Q: What does hybrid DFT (HSE06) give for tetragonal HfTa2TeO10 (I-4m2, tetragonal)?
A: The volume of the unit cell (Z = 2) is 382.5 Å³ and the volume per atom is 13.66 Å³.

Q: What does PBEsol+D3(BJ) give for tetragonal silver gallium diselenide (AgGaSe2) (P-4m2, tetragonal)?
A: The volume of the unit cell (Z = 1) is 94.86 Å³.

Task: estimate the PET-OMAD-S (machine-learned potential) result for 39R-silicon carbide.
Answer: volume of the unit cell (hexagonal axes, Z = 39) 807.2 Å³

Task: estimate the SevenNet-l3i5 (machine-learned potential) result for tetragonal ZrNbN2 (P4/mmm, tetragonal).
Answer: volume of the unit cell (Z = 1) 46.46 Å³ and volume per atom 11.62 Å³

Task: estimate the r2SCAN+rVV10 result for tetragonal Ba2AuSbO3 (I4mm, tetragonal).
Answer: volume of the unit cell 315.3 Å³ and number of formula units Z 2

Q: What does DFT (r2SCAN) give for tetragonal YPdBC (P4/nmm, tetragonal)?
A: The volume of the unit cell (Z = 2) is 108.6 Å³.

Q: What does HSEsol give for monoclinic Cu2CdSnSeS3 (Cm, monoclinic)?
A: The volume of the unit cell is 343.7 Å³ and the number of atoms in the cell is 16.

Task: estimate the DFT (r2SCAN) result for MoFeIr2 (I-4m2).
Answer: volume of the unit cell 108.1 Å³ and number of atoms in the cell 8